r2SCAN predicts that intermetallic ZrTiCoPd (P4mm) has a L* value of 76, a color coordinate a* of 4, a CIELAB b* of 2 and a chroma in the CIE L*a*b* colour space of 5.
r2SCAN gives Ba8AgAu2N (Cmmm) a L* value of 73, a color coordinate a* of 6, a CIELAB b* of 11 and a chroma in the CIE L*a*b* colour space of 13.
r2SCAN gives calcium rhodium silicide (CaRh3Si2) (P6/mmm) a L* value of 84, a color coordinate a* of -6, a CIELAB b* of 10 and a chroma in the CIE L*a*b* colour space of 12.
r2SCAN predicts that intermetallic ZrRuIrGa (F-43m) has a L* value of 77, a color coordinate a* of 2, a CIELAB b* of 9 and a chroma in the CIE L*a*b* colour space of 9.
r2SCAN predicts that Pd4Cu2Ag3 (C2/m) has a L* value of 81, a color coordinate a* of 1, a CIELAB b* of 5 and a chroma in the CIE L*a*b* colour space of 5.
r2SCAN gives titanium vanadium gold nitride (TiV2AuN) (P4/mmm) a L* value of 79, a color coordinate a* of -2, a CIELAB b* of 2 and a chroma in the CIE L*a*b* colour space of 3.
r2SCAN gives yttrium platinum silicide (Y3Pt5Si) (Imma) a L* value of 75, a color coordinate a* of 1, a CIELAB b* of 5 and a chroma in the CIE L*a*b* colour space of 5.
r2SCAN predicts that ThAu2Ge2 (I4/mmm) has a L* value of 80, a color coordinate a* of -1, a CIELAB b* of 1 and a chroma in the CIE L*a*b* colour space of 1.
r2SCAN+rVV10 predicts that Nd5Bi3 (P63/mcm) has a L* value of 68, a color coordinate a* of 5, a CIELAB b* of -5 and a chroma in the CIE L*a*b* colour space of 7.
r2SCAN predicts that ThCr2Si2-type BaRu2As2 (I4/mmm) has a L* value of 71, a color coordinate a* of 3, a CIELAB b* of -1 and a chroma in the CIE L*a*b* colour space of 3.
r2SCAN gives tantalum nickel boride (TaNiB3) (Cmcm) a L* value of 78, a color coordinate a* of -2, a CIELAB b* of 3 and a chroma in the CIE L*a*b* colour space of 4.
r2SCAN+rVV10 gives Ba4RhO2 (Cmcm) a L* value of 72, a color coordinate a* of 0.00, a CIELAB b* of 8 and a chroma in the CIE L*a*b* colour space of 8.
r2SCAN predicts that GaAl2Ge (R3m) has a L* value of 85, a color coordinate a* of 5, a CIELAB b* of 2 and a chroma in the CIE L*a*b* colour space of 5.
r2SCAN predicts that YAuO (P4/nmm) has a L* value of 79, a color coordinate a* of -4, a CIELAB b* of 6 and a chroma in the CIE L*a*b* colour space of 8.
r2SCAN predicts that hafnium aluminum nitride (Hf4AlN2) (Cmcm) has a L* value of 74, a color coordinate a* of 3, a CIELAB b* of 1 and a chroma in the CIE L*a*b* colour space of 4.
r2SCAN gives rhodium uranium sulfide (RhUS3) (Pnma) a L* value of 68, a color coordinate a* of 1, a CIELAB b* of 2 and a chroma in the CIE L*a*b* colour space of 2.